rev-vdW-DF2 predicts that La₂GeI₂ [R3̄m] has a calculated difference between the minimum direct gap and the fundamental band gap of the freestanding monolayer of 0.00 eV, an isolated-layer ionization energy IE (work function if metallic) of 5.01 eV, a vacuum level offset ΔE_vac between the two sides of an isolated layer of 0.00 eV, a calculated Eg(monolayer) − Eg(bulk) of 0.03 eV and an areal magnetization of an isolated monolayer of 0 μB per nm².
vdW-DF-cx gives CdGaS2Cl [P3m1] a calculated difference between the minimum direct gap and the fundamental band gap of the freestanding monolayer of 0.00 eV, an isolated-layer ionization energy IE (work function if metallic) of 6.21 eV, a vacuum level offset ΔE_vac between the two sides of an isolated layer of 1.38 eV, a calculated Eg(monolayer) − Eg(bulk) of 0.02 eV and an areal magnetization of an isolated monolayer of 0 μB per nm².
r²SCAN+D4 predicts that IrSeBr [C2/m] has a calculated difference between the minimum direct gap and the fundamental band gap of the freestanding monolayer of 0.00 eV, an isolated-layer ionization energy IE (work function if metallic) of 5.49 eV, a vacuum level offset ΔE_vac between the two sides of an isolated layer of 0.00 eV, a calculated Eg(monolayer) − Eg(bulk) of 0.43 eV and an areal magnetization of an isolated monolayer of 0 μB per nm².
vdW-DF-cx predicts that LiCu₂TaSe₄ [I4̄2m] has a calculated difference between the minimum direct gap and the fundamental band gap of the freestanding monolayer of 0.09 eV, an isolated-layer ionization energy IE (work function if metallic) of 5.46 eV, a vacuum level offset ΔE_vac between the two sides of an isolated layer of 0.00 eV, a calculated Eg(monolayer) − Eg(bulk) of 0.23 eV and an areal magnetization of an isolated monolayer of 0 μB per nm².